First-principles data

r²SCAN+rVV10 gives MnSiO<sub>3</sub> clinopyroxene (remark: in its own antiferromagnetic order) a net magnetic moment of 0.0 μB per atom.